Calculated properties

PET-MAD-S 1.6 (machine-learned potential) run on YScCTe (space group No. 164) finished: unit cell volume (Z = 2) = 161.6 Å³, volume per atom = 20.20 Å³
HISS run on SnAuAgIn (space group I-4m2) finished: unit cell volume = 167.1 Å³, number of formula units Z = 2, volume per atom = 20.89 Å³
AM05 run on Nb2GaAl3 (space group No. 166) finished: unit cell volume (hexagonal axes) = 277.1 Å³, number of formula units Z = 3, volume per atom = 15.39 Å³
DFT-PBEsol run on KNaCdSn (space group No. 216) finished: unit cell volume = 424.1 Å³, number of formula units Z = 4
DFT-PBEsol run on Re2N (space group P63/mmc) finished: unit cell volume (Z = 2) = 67.74 Å³
DFT (r2SCAN) run on Rb2CrSe3 (space group No. 63) finished: unit cell volume (24 atoms) = 749.8 Å³
MACE-MPA-0 (machine-learned potential) run on PdNiAgIn2 (space group No. 156) finished: unit cell volume = 93.84 Å³, number of formula units Z = 1
MACE-MPA-0 (machine-learned potential) run on AuBiO2 (space group P3m1) (remark: doubtful: it relaxed to a cell whose proportions differ from the given one's by over 8%) finished: unit cell volume = 74.99 Å³, number of atoms in the cell = 4
PW91 run on CsCl-type HfOs finished: unit cell volume (2 atoms) = 34.61 Å³
MACE-MPA-0 (machine-learned potential) run on InTe (space group No. 194) finished: unit cell volume = 126.6 Å³, number of formula units Z = 2
DFT (r2SCAN) run on MnRhBi (space group F-43m) finished: unit cell volume = 244.6 Å³, number of atoms in the cell = 12
MACE-MPA-0 (machine-learned potential) run on CaSrHf2O6 (space group No. 25) finished: unit cell volume = 141.9 Å³, number of formula units Z = 1, volume per atom = 14.19 Å³
DFT (r2SCAN) run on YFe2B6 (space group No. 71) finished: unit cell volume = 160.2 Å³, number of formula units Z = 2
hybrid DFT (HSE06) run on CdZn5S4Se2 (space group No. 156) finished: unit cell volume = 262.3 Å³, number of atoms in the cell = 12
DFT (LDA) run on HgBr2 (space group No. 137) finished: unit cell volume (6 atoms) = 182.4 Å³
DFT (r2SCAN) run on MnPt7Sb2 (space group No. 139) finished: unit cell volume = 352.0 Å³, number of atoms in the cell = 20
DFT (r2SCAN) run on Nb5O9 (space group No. 2) finished: unit cell volume (Z = 2) = 331.8 Å³
DFT (r2SCAN) run on Cd4SeTe3 (space group P3m1) finished: unit cell volume = 269.1 Å³, number of atoms in the cell = 8, volume per atom = 33.64 Å³
DFT-PBEsol run on Zr2B2S (space group No. 166) finished: unit cell volume (hexagonal axes, 15 atoms) = 193.2 Å³
GFN1-xTB (tight binding) run on Ir16NiPt (space group No. 12) finished: unit cell volume = 552.2 Å³, number of formula units Z = 2
DFT (r2SCAN) run on VHf2TaC4 (space group No. 166) finished: unit cell volume (hexagonal axes) = 268.8 Å³, number of atoms in the cell = 24
DFT-PBEsol run on InAlN2 (space group No. 166) finished: unit cell volume (hexagonal axes) = 125.2 Å³, number of formula units Z = 3
MACE-MPA-0 (machine-learned potential) run on NiSe (space group F-43m) finished: unit cell volume = 149.5 Å³, number of atoms in the cell = 8
DFT (r2SCAN) run on Sc2FeCo3 (space group R-3m) finished: unit cell volume (hexagonal axes, 18 atoms) = 250.2 Å³